First-principles data

| formula | symmetry | functional | result |
|---|---|---|---|
| Mg5Au4Ga4 | I4/m | r²SCAN | elastic stiffness C16 -14.6 GPa |
| MgCN2 | R-3m | r²SCAN | elastic stiffness C11 156 GPa; elastic stiffness C12 46.0 GPa; elastic stiffness C13 58.7 GPa; elastic stiffness C33 402 GPa; elastic stiffness C44 5.5 GPa; elastic stiffness C14 -4.4 GPa |
| FeCr(PO4)2 | R3 | r2SCAN+U | elastic stiffness C11 266 GPa; elastic stiffness C12 143 GPa; elastic stiffness C13 106 GPa; elastic stiffness C33 222 GPa; elastic stiffness C44 72.1 GPa; elastic stiffness C14 3.0 GPa |
| Ca3MoO6 | P21/c | r²SCAN | elastic stiffness C11 216 GPa; elastic stiffness C12 101 GPa; elastic stiffness C13 75.7 GPa; elastic stiffness C22 242 GPa; elastic stiffness C23 74.0 GPa; elastic stiffness C33 218 GPa |